Simulation summary

Ag5Mg6Ge (P2/m, No. 10) by r2SCAN meta-GGA => unit cell volume (12 atoms) 218.0 Å³
chalcopyrite CaGeN2 by r2SCAN meta-GGA => conventional cell volume 210.2 Å³, number of formula units Z 4, volume per atom 13.14 Å³